DFT results

Q: What does r2SCAN+U+rVV10 give for KCu<sub>2</sub>FeCl<sub>6</sub> (space group P-1)?
A: The energy above hull is 34 meV/atom, the states at Fermi level is 0.11 per eV per atom, the unenhanced Sommerfeld coefficient is 2.5 mJ/(mol K²) and the density is 3.26 g/cm³.

Task: estimate the r2SCAN result for BaAu<sub>6</sub>Sn<sub>2</sub> (space group P4/mmm).
Answer: energy above hull 52 meV/atom, cohesive energy 3.56 eV/atom, states at Fermi level 0.26 per eV per atom, unenhanced Sommerfeld coefficient 5.58 mJ/(mol K²), density 12.64 g/cm³ and formation energy with spin-orbit coupling -0.319 eV/atom

Q: What does r2SCAN give for Rb2LiCaF6 (space group P4/mmm)?
A: The energy above hull is 74 meV/atom, the cohesive energy is 4.07 eV/atom, the states at Fermi level is 0.54 per eV per atom, the unenhanced Sommerfeld coefficient is 12.7 mJ/(mol K²) and the density is 3.49 g/cm³.

Q: What does r2SCAN give for PdPt<sub>2</sub>Te<sub>4</sub> (space group C2/m)?
A: The energy above hull is 78 meV/atom, the cohesive energy is 3.85 eV/atom, the states at Fermi level is 0.36 per eV per atom, the unenhanced Sommerfeld coefficient is 5.88 mJ/(mol K²), the density is 9.89 g/cm³ and the formation energy with spin-orbit coupling is -0.312 eV/atom.

Q: What does r2SCAN give for Ti<sub>2</sub>Ta<sub>2</sub>In (space group I4/mmm)?
A: The energy above hull is 0.0 meV/atom, the cohesive energy is 5.69 eV/atom, the states at Fermi level is 0.91 per eV per atom, the unenhanced Sommerfeld coefficient is 10.70 mJ/(mol K²), the density is 10.44 g/cm³ and the formation energy with spin-orbit coupling is -0.153 eV/atom.

Task: estimate the r2SCAN result for VPd6Ag (space group P4/mmm).
Answer: energy above hull 7 meV/atom, cohesive energy 4.20 eV/atom, states at Fermi level 0.94 per eV per atom, unenhanced Sommerfeld coefficient 17.76 mJ/(mol K²) and density 11.07 g/cm³

Q: What does r2SCAN give for Sc<sub>4</sub>PdZn<sub>2</sub>In (space group R-3m)?
A: The energy above hull is 26 meV/atom, the cohesive energy is 3.75 eV/atom, the states at Fermi level is 0.58 per eV per atom, the unenhanced Sommerfeld coefficient is 10.96 mJ/(mol K²) and the density is 5.72 g/cm³.

Task: estimate the r2SCAN result for Hf<sub>2</sub>VCo<sub>3</sub> (space group R-3m).
Answer: energy above hull 65 meV/atom, cohesive energy 5.52 eV/atom, states at Fermi level 0.85 per eV per atom, unenhanced Sommerfeld coefficient 12.06 mJ/(mol K²), density 11.72 g/cm³ and formation energy with spin-orbit coupling -0.268 eV/atom

Task: estimate the r2SCAN result for Rh4Zn2SnGe (space group P4/mmm).
Answer: energy above hull 37 meV/atom, cohesive energy 4.50 eV/atom, states at Fermi level 0.30 per eV per atom, unenhanced Sommerfeld coefficient 5.60 mJ/(mol K²), density 10.73 g/cm³ and formation energy with spin-orbit coupling -0.517 eV/atom

Q: What does r2SCAN give for YNi<sub>2</sub>Ga<sub>2</sub> (space group P4/nmm)?
A: The energy above hull is 22 meV/atom, the cohesive energy is 4.42 eV/atom, the states at Fermi level is 0.63 per eV per atom, the unenhanced Sommerfeld coefficient is 7.40 mJ/(mol K²) and the density is 7.18 g/cm³.

Q: What does r2SCAN give for BaLa<sub>3</sub> (space group P4/mmm)?
A: The energy above hull is 64 meV/atom, the cohesive energy is 3.39 eV/atom, the states at Fermi level is 1.03 per eV per atom, the unenhanced Sommerfeld coefficient is 9.72 mJ/(mol K²) and the density is 5.25 g/cm³.

Q: What does r2SCAN give for La<sub>2</sub>InF<sub>2</sub> (space group I4/mmm)?
A: The energy above hull is 28 meV/atom, the cohesive energy is 5.06 eV/atom, the states at Fermi level is 0.39 per eV per atom, the unenhanced Sommerfeld coefficient is 4.65 mJ/(mol K²) and the density is 6.32 g/cm³.

Task: estimate the r2SCAN result for Sr<sub>3</sub>In<sub>2</sub>Al<sub>2</sub> (space group C2/m).
Answer: energy above hull 24 meV/atom, cohesive energy 2.91 eV/atom, states at Fermi level 0.41 per eV per atom, unenhanced Sommerfeld coefficient 6.72 mJ/(mol K²) and density 4.00 g/cm³

Task: estimate the r2SCAN result for Zr<sub>5</sub>N<sub>6</sub> (space group C2/m).
Answer: energy above hull 28 meV/atom, cohesive energy 7.03 eV/atom, states at Fermi level 0.25 per eV per atom, unenhanced Sommerfeld coefficient 6.4 mJ/(mol K²) and density 6.33 g/cm³

Task: estimate the r2SCAN result for Zn<sub>7</sub>Ga<sub>2</sub> (space group P-31m).
Answer: energy above hull 57 meV/atom, cohesive energy 1.72 eV/atom, states at Fermi level 0.26 per eV per atom, unenhanced Sommerfeld coefficient 5.58 mJ/(mol K²) and density 7.31 g/cm³

Q: What does r2SCAN give for NpC (space group R-3m)?
A: The energy above hull is 116 meV/atom, the cohesive energy is 6.18 eV/atom, the states at Fermi level is 0.67 per eV per atom, the unenhanced Sommerfeld coefficient is 3.14 mJ/(mol K²), the density is 12.92 g/cm³ and the formation energy with spin-orbit coupling is -0.249 eV/atom.
Measurements on NpC (NaCl type, Fm-3m) find a Sommerfeld coefficient of 42.2 mJ/(mol K²).

Task: estimate the r2SCAN result for YSc<sub>2</sub>In (space group Immm).
Answer: energy above hull 81 meV/atom, cohesive energy 3.94 eV/atom, states at Fermi level 0.92 per eV per atom, unenhanced Sommerfeld coefficient 8.64 mJ/(mol K²) and density 4.70 g/cm³

Task: estimate the r2SCAN result for ordered LaIr<sub>2</sub>Sn<sub>0.5</sub>Ge<sub>1.5</sub> (space group P-4m2).
Answer: energy above hull 23 meV/atom, cohesive energy 5.93 eV/atom, states at Fermi level 0.46 per eV per atom, unenhanced Sommerfeld coefficient 5.45 mJ/(mol K²), density 11.83 g/cm³ and formation energy with spin-orbit coupling -0.796 eV/atom

Task: estimate the r2SCAN result for LaPd<sub>9</sub>Bi<sub>2</sub> (space group P4/mmm).
Answer: energy above hull 34 meV/atom, cohesive energy 4.19 eV/atom, states at Fermi level 0.40 per eV per atom, unenhanced Sommerfeld coefficient 11.4 mJ/(mol K²), density 11.87 g/cm³ and formation energy with spin-orbit coupling -0.373 eV/atom

Task: estimate the r2SCAN result for Sc<sub>2</sub>Rh<sub>5</sub>In (space group Pbam).
Answer: energy above hull 50 meV/atom, cohesive energy 5.44 eV/atom, states at Fermi level 0.72 per eV per atom, unenhanced Sommerfeld coefficient 13.60 mJ/(mol K²) and density 9.57 g/cm³

Q: What does r2SCAN give for HfRhPt6 (space group P4/mmm)?
A: The energy above hull is 59 meV/atom, the cohesive energy is 6.29 eV/atom, the states at Fermi level is 0.86 per eV per atom, the unenhanced Sommerfeld coefficient is 16.32 mJ/(mol K²), the density is 19.34 g/cm³ and the formation energy with spin-orbit coupling is -0.535 eV/atom.

Q: What does r2SCAN give for MnCu<sub>2</sub>Zn (space group Fm-3m)?
A: The energy above hull is 27 meV/atom, the cohesive energy is 3.20 eV/atom, the states at Fermi level is 0.40 per eV per atom, the unenhanced Sommerfeld coefficient is 3.80 mJ/(mol K²) and the density is 8.05 g/cm³.

Task: estimate the r2SCAN result for Ba<sub>12</sub>SrPd<sub>7</sub> (space group R-3).
Answer: energy above hull 28 meV/atom, cohesive energy 3.19 eV/atom, states at Fermi level 0.40 per eV per atom, unenhanced Sommerfeld coefficient 19.0 mJ/(mol K²) and density 4.70 g/cm³

Q: What does r2SCAN give for Hf<sub>2</sub>SnP (space group R3m)?
A: The energy above hull is 84 meV/atom, the cohesive energy is 5.71 eV/atom, the states at Fermi level is 0.36 per eV per atom, the unenhanced Sommerfeld coefficient is 3.40 mJ/(mol K²), the density is 10.3 g/cm³ and the formation energy with spin-orbit coupling is -0.866 eV/atom.